| Crystal | Space group | Case | Functional | Remark | Result | expt. |
|---|---|---|---|---|---|---|
| Rh3Zn2 | P4/mmm | - | DFT-r2SCAN | - | enthalpy of formation -0.30 eV/atom | - |
| Co5FeMn6 | No. 71 | - | MACE-MPA-0 (machine-learned potential) | - | compression modulus 169 GPa | - |
| ordered Mg0.5Cd0.25Zn0.25O | No. 156 | +2.4% biaxial strain in (0001), no Poisson relaxation | HISS | - | theoretical energy gap 3.02 eV | - |
| wurtzite-stannite copper zinc tin sulphide | - | - | DFT-HSE06 | - | CBM effective mass 0.19 m0 | - |
| Se4SnY2 | No. 12 | - | r2SCAN+rVV10 | - | E_above_hull 70 meV per atom; atomisation energy per atom 4.91 eV/atom; theoretical density 4.97 g/cc; formation energy per atom including spin-orbit coupling -1.628 eV/atom | - |
| Au3Ba2CuSn4 | No. 115 | - | DFT-r2SCAN | - | L* value 75; CIELAB a* 0.00; color parameter b* 1; C* (CIELAB color) 1 | - |
| AgCu2PS4 (110) covered by SrMg (111) | - | - | r2SCAN+rVV10 | - | shortest nearest-neighbor distance across the interface 2.51 Å; interfacial dipole -1.90 eV | - |
| CoMoTi3V3 | No. 148 | - | DFT-HSE06 | doubtful: it includes the strain energy of another functional's geometry | enthalpy of formation 0.08 eV/atom | - |
| C18H18O6Zn | No. 5 | - | r2SCAN+rVV10 | - | E_above_hull 153 meV per atom; atomisation energy per atom 5.00 eV/atom; theoretical density 1.67 g/cc | - |
| Ba2Si | Fm-3m | - | DFT-r2SCAN | - | E_above_hull 32 meV per atom; atomisation energy per atom 3.33 eV/atom; theoretical density 3.94 g/cc | - |
| B3 magnesium selenide | - | bromine substitutional on selenium, at the chemical potential limit most favorable to the defect | r2SCAN+rVV10 with HSE06 band edges | - | charge-state +1 formation energy (EF at the VB maximum) -2.11 eV; charge-state 0 formation energy (EF at the VB maximum) 1.49 eV | - |
| GeSiTe | Cmcm | - | r2SCAN+D4 | - | mean atomic volume 27.0 Å³ per atom | - |
| CaCoF6Li | No. 15 | - | DFT-HSE06 | - | largest sphere-integrated Co moment magnitude 3.22 Bohr magnetons; largest sphere-integrated F moment magnitude 0.11 Bohr magnetons | - |
| GeNiSr2 | No. 160 | - | r2SCAN+rVV10 | - | Sr 4d contribution to N(EF) in states per eV per Sr atom 0.55; Ni 3d contribution to N(EF) in states per eV per Ni atom 0.80; Ge 4s contribution to N(EF) in states per eV per Ge atom 0.026; Ge 4p contribution to N(EF) in states per eV per Ge atom 0.92 | - |
| InNdPt4 | No. 216 | - | DFT-r2SCAN | - | average Bader volume of Nd 17.4 Å^3; average Bader volume of Pt 19.1 Å^3; average Bader volume of In 18.1 Å^3 | - |
| monazite lanthanum(III) phosphate | - | - | r2SCAN+D3 | of the electrons alone, at long wavelengths | index of refraction (n) 1.83; n_max − n_min 0.0574 | refractive index 1.787 (monazite, at 589 nm, middle principal value) |
| Cs2HgS2 | Pbam | - | r2SCAN+SOC | - | valence-band spin splitting 0.00 meV; linear-in-k valence-band spin-splitting parameter 0.00 eV Å; spin splitting of the conduction band 0.00 meV; conduction-band spin-splitting coefficient α 0.00 eV Å | - |
| Ba2BrEuO3 | No. 129 | - | DFT-r2SCAN | - | E_above_hull 15 meV per atom; atomisation energy per atom 5.18 eV/atom; theoretical density 6.00 g/cc | - |
| Ag3MgPd4 | No. 139 | - | DFT-r2SCAN | - | L* value 80; CIELAB a* 1; color parameter b* 4; C* (CIELAB color) 4 | - |
| AgCoF6 | No. 2 | - | r2SCAN+U+rVV10 shifted to the HSE06 gap | - | principal refractive index at 589 nm (55° from b) 1.85; refractive index (589 nm, 32° from c) 2.51; principal refractive index at 589 nm (36° from b) 2.59 | - |
| RbAgSc2S4 | P-6m2 | - | DFT-r2SCAN | without LO-TO splitting | ω_max(Γ) 371 1/cm | - |
| 3R-MoSe2 | R3m | O on Se's site, site 3a at 0 0 0.25, in the growth that favours it most | r2SCAN+rVV10 with HSE06 band edges | - | midgap formation energy 0.61 eV | - |
| MoSiV2 | No. 131 | spin-orbit: if heavy | r2SCAN with the coupling to phonons | - | r2SCAN electronic specific heat coefficient γ, including any spin-orbit correction 6.18 mJ/(mol K²) | - |
| NbRuTa6 | No. 139 | - | DFT-r2SCAN | - | ωp 5.90 eV; RMS Fermi velocity 5.14 ×10⁵ m/s; ρ0λ product 7.96 ×10⁻¹⁶ Ω m²; smallest intraband plasma frequency 4.46 eV; largest intraband plasma frequency 6.50 eV; electrical resistivity times electron mean free path (ρ·λ) for transport along the best axis 6.60 ×10⁻¹⁶ Ω m² | - |